## CoZnAs (P4/nmm)
r2SCAN meta-GGA results
energy above the convex hull: 33 meV atom⁻¹
crystal binding energy relative to isolated atoms: 3.17 eV/atom
electronic density of states at the Fermi level N(EF): 0.36 per eV per atom
γ_band: 2.55 mJ/(mol K²)
density: 7.81 g/cc

## Zn2MgLa3 (P4/mmm)
r2SCAN meta-GGA results
energy above the convex hull: 1 meV atom⁻¹
crystal binding energy relative to isolated atoms: 3.00 eV/atom
electronic density of states at the Fermi level N(EF): 0.95 per eV per atom
γ_band: 13.44 mJ/(mol K²)
density: 5.64 g/cc

## CdHoCsTe3 (Cmcm)
r2SCAN+rVV10 results
isochoric molar heat capacity at 50 K: 90.0 J/(mol K)
isochoric molar heat capacity at 100 K: 128.4 J/(mol K)
isochoric molar heat capacity at 200 K: 144.0 J/(mol K)
isochoric molar heat capacity at 298 K: 147.0 J/(mol K)
isochoric molar heat capacity at 600 K: 148.8 J/(mol K)
isochoric molar heat capacity at 1000 K: 149.4 J/(mol K)

## AlZnCu5 (Cmcm)
r2SCAN meta-GGA results
energy above the convex hull: 96 meV atom⁻¹
crystal binding energy relative to isolated atoms: 3.56 eV/atom
electronic density of states at the Fermi level N(EF): 0.28 per eV per atom
γ_band: 4.62 mJ/(mol K²)
density: 7.61 g/cc

## Ag2Ga in which Au and Sb respectively replace 4 of 18 Ag and 2 of 9 Ga atoms
r2SCAN meta-GGA results
remark: it fails the test of stability
relative formation volume ΔVf/V_elements: -5.93 %
formation enthalpy ΔHf: -0.00861 eV/atom
ΔE vs. competing phases: 0.099 eV/atom

## FeMn2Nb3 (P4/mmm)
r2SCAN meta-GGA results
energy above the convex hull: 81 meV atom⁻¹
crystal binding energy relative to isolated atoms: 5.03 eV/atom
electronic density of states at the Fermi level N(EF): 0.62 per eV per atom
γ_band: 8.76 mJ/(mol K²)
density: 8.60 g/cc

## B1 CaO
PET-OMAD-S (machine-learned potential) results
directionally averaged linear coefficient of thermal expansion (CTE) at 300 K: 12.03 10⁻⁶/K
overall Grueneisen parameter (T = 300 K): 1.527
Cp (300 K): 43.12 J/(mol K)
S_298.15: 41.36 J/(mol K)
observed: linear thermal expansion coefficient = 13.8 10⁻⁶/K (cubic, 293 to 1273 K), Grüneisen parameter = 1.27, heat capacity = 42.05 J/(mol K) (lime, 298 K), standard entropy = 39.75 J/(mol K)

## PtIrLa4 (C2/m)
r2SCAN meta-GGA results
energy above the convex hull: 22 meV atom⁻¹
crystal binding energy relative to isolated atoms: 5.53 eV/atom
electronic density of states at the Fermi level N(EF): 0.94 per eV per atom
γ_band: 13.32 mJ/(mol K²)
density: 8.16 g/cc
formation enthalpy with spin-orbit coupling: -0.762 eV/atom

## NbRb2I6 (Fm-3m)
PBEsol+DMFT results
coefficient of the T-linear term in the electronic heat capacity: 62.757 mJ/(mol K²)

## InCdBa4 (P4/mmm)
r2SCAN meta-GGA results
energy above the convex hull: 14 meV atom⁻¹
crystal binding energy relative to isolated atoms: 2.28 eV/atom
electronic density of states at the Fermi level N(EF): 0.63 per eV per atom
γ_band: 8.88 mJ/(mol K²)
density: 4.48 g/cc

## Cu3Ag4RbF12 (Im-3)
r2SCAN meta-GGA results
energy above the convex hull: 44 meV atom⁻¹
crystal binding energy relative to isolated atoms: 3.39 eV/atom
electronic density of states at the Fermi level N(EF): 0.29 per eV per atom
γ_band: 13.8 mJ/(mol K²)
density: 5.32 g/cc

## MgMo2O4 (Fd-3m)
r2SCAN+U results
isochoric molar heat capacity at 50 K: 14.7 J/(mol K)
isochoric molar heat capacity at 100 K: 44.1 J/(mol K)
isochoric molar heat capacity at 200 K: 100.8 J/(mol K)
isochoric molar heat capacity at 298 K: 131.6 J/(mol K)
isochoric molar heat capacity at 600 K: 161.7 J/(mol K)
isochoric molar heat capacity at 1000 K: 170.1 J/(mol K)

## Sr2MgPt3Zn4 (P-4m2)
r2SCAN meta-GGA results
energy above the convex hull: 49 meV atom⁻¹
crystal binding energy relative to isolated atoms: 3.47 eV/atom
electronic density of states at the Fermi level N(EF): 0.42 per eV per atom
γ_band: 9.8 mJ/(mol K²)
density: 8.67 g/cc
formation enthalpy with spin-orbit coupling: -0.622 eV/atom

## Tl4Mg2Na5 (P2/m)
r2SCAN meta-GGA results
energy above the convex hull: 15 meV atom⁻¹
crystal binding energy relative to isolated atoms: 1.68 eV/atom
electronic density of states at the Fermi level N(EF): 0.37 per eV per atom
γ_band: 9.7 mJ/(mol K²)
density: 5.35 g/cc
formation enthalpy with spin-orbit coupling: -0.152 eV/atom

## Y2NiCuC (P4/mmm)
r2SCAN meta-GGA results
energy above the convex hull: 57 meV atom⁻¹
crystal binding energy relative to isolated atoms: 5.21 eV/atom
electronic density of states at the Fermi level N(EF): 0.59 per eV per atom
γ_band: 7.00 mJ/(mol K²)
density: 5.87 g/cc

## Sn3AuNb12 (Pmmm)
r2SCAN meta-GGA results
energy above the convex hull: 12 meV atom⁻¹
crystal binding energy relative to isolated atoms: 5.84 eV/atom
electronic density of states at the Fermi level N(EF): 1.27 per eV per atom
γ_band: 48.0 mJ/(mol K²)
density: 9.40 g/cc
formation enthalpy with spin-orbit coupling: -0.200 eV/atom